Calculated properties

| Crystal | Symmetry | Case | Method | Result |
|---|---|---|---|---|
| rhombohedral lithium protactinium neptunium oxide (Li<sub>2</sub>PaNpO<sub>6</sub>) | R-3, #148 | - | r2SCAN | energy above the convex hull 68 meV/atom; crystal binding energy relative to isolated atoms 6.26 eV atom⁻¹; theoretical density 7.43 g cm⁻³; energy of formation including the spin-orbit interaction -3.173 eV atom⁻¹ |
| tetragonal Zr<sub>4</sub>Te<sub>3</sub>Se | I4mm, #107 | - | vdW-DF3-opt1 | E<sub>form</sub> -1.0 eV atom⁻¹ |
| monoclinic ZrHfPbCaO<sub>6</sub> | Cm, #8 | - | LDA | E<sub>form</sub> -3.3 eV atom⁻¹ |
| trigonal cesium tin antimonide (CsSnSb) | P3m1, #156 | - | HSEsol | V/N 40 Å3/atom |
| tetragonal Ca<sub>5</sub>Cu<sub>3</sub> intermetallic | I4/mcm, #140 | - | r2SCAN | stiffness coefficient c<sub>11</sub> 53.4 GPa; stiffness coefficient c<sub>12</sub> 20.3 GPa; stiffness coefficient c<sub>13</sub> 25.5 GPa; stiffness coefficient c<sub>33</sub> 45.3 GPa; stiffness coefficient c<sub>44</sub> 15.4 GPa; stiffness coefficient c<sub>66</sub> 16.4 GPa |
| AgCdO2 | C2/m | - | r2SCAN | electric field gradient (EFG) V<sub>zz</sub> at cadmium nuclei -6.09 ×10²¹ V/m²; asymmetry parameter of the electric field gradient at Cd 0.42 |
| Pr2(HPO3)3·H2O | P21/c | - | r2SCAN | Pr 5d orbital occupancy per atom 1.1; praseodymium 5d band centre (filled states only, valence band top at zero) -2.99 eV; H 1s orbital occupancy per atom 0.8; hydrogen 1s band centre (filled states only, valence band top at zero) -4.22 eV; P 3p orbital occupancy per atom 1.4; phosphorus 3p band centre (filled states only, valence band top at zero) -4.82 eV |
| CaSi/InGaAs<sub>2</sub> (001) | - | - | r2SCAN | γ<sub>int</sub> -0.656 J/m2 |
| trigonal Sn<sub>5</sub>Si<sub>2</sub>C | P3m1, #156 | under an applied pressure of 4 GPa | r2SCAN+SOC | V/N 25 Å3/atom |
| monolayer ZrS2 on NiSi2(111) | - | - | r2SCAN+rVV10 | ideal work of separation (unrelaxed) 1.037 J/m2; height of the monolayer above the substrate surface 2.333 Å; contact work function 4.519 eV; vacuum level (VL) shift due to the added sheet 0.781 eV |
| orthorhombic PdPt<sub>5</sub> intermetallic | Cmmm, #65 | - | r2SCAN | interband contribution to ε<sub>2</sub> at 0.5 eV 109; interband contribution to ε<sub>2</sub> at 0.75 eV 54; interband contribution to ε<sub>2</sub> at 1 eV 38; interband contribution to ε<sub>2</sub> at 1.25 eV 28; interband contribution to ε<sub>2</sub> at 1.5 eV 23; interband contribution to ε<sub>2</sub> at 2 eV 15 |
| orthorhombic rubidium zinc hydride (Rb<sub>2</sub>ZnH<sub>4</sub>) | Pnma, #62 | holes | HSE06+SOC | highest power factor normalised by the relaxation time at 300 K 11 ×10¹⁰ W/(m K² s); highest power factor normalised by the relaxation time at 600 K 15 ×10¹⁰ W/(m K² s); highest power factor normalised by the relaxation time at 900 K 17 ×10¹⁰ W/(m K² s) |